According to r2SCAN+U+rVV10, CsTiSnCl6 (C2) has an electron effective mass of 10.00 m₀. At the r2SCAN level, the sodium calcium hafnium sulfide Na$_{2}$CaHfS$_{4}$ (P2/m, No. 10) shows a density of states effective mass for electrons of 1.1 m₀, a conduction-band effective DOS at 300 K of 2.9e+19 cm⁻³, a CB1–CB2 separation of 1.52 eV, a hole effective mass of 0.74 m₀, a m*$_{DOS}$,h of 1.3 m₀ and a 300 K effective density of valence-band states N$_{V}$ of 3.6e+19 cm⁻³. According to r2SCAN, LaO2 (P-1) (at 300 K) has a κ$_{L}$ of 3.3 W m⁻¹ K⁻¹, a phonon thermal conductivity of the isotopically pure crystal of 3.3 W m⁻¹ K⁻¹, a lattice thermal conductivity κ$_{L}$ for 100 nm grains of 2.5 W m⁻¹ K⁻¹, a thermal diffusivity due to phonons of 1.6 mm²/s and a heat capacity at constant volume (C$_{v}$) of 2.14 MJ/(m³ K). According to r2SCAN, AgGe2O2(AsO4) (C2/c) has a mean Bader charge on silver atoms of 0.72 e, a mean Bader charge on germanium atoms of 2.51 e, a mean Bader charge on arsenic atoms of 1.85 e and a mean Bader charge on oxygen atoms of -1.26 e.